Q: What does r²SCAN+U give for Sr4Ta3VO12 in Im-3m, No. 229?
A: The formation energy relative to the convex hull is 35 meV/atom, the Fermi-level density of states is 0.13 per eV per atom, the bare linear specific-heat coefficient γb is 6.0 mJ/(mol K²), the ρ_calc is 7.29 g cm⁻³ and the ΔEf with SOC is -3.250 eV per atom.

Q: What does r²SCAN+rVV10 give for La4InCl5 in C2/m, No. 12?
A: The formation energy relative to the convex hull is 102 meV/atom, the atomization energy per atom is 4.59 eV per atom, the Fermi-level density of states is 0.10 per eV per atom, the bare linear specific-heat coefficient γb is 2.3 mJ/(mol K²) and the ρ_calc is 4.61 g cm⁻³.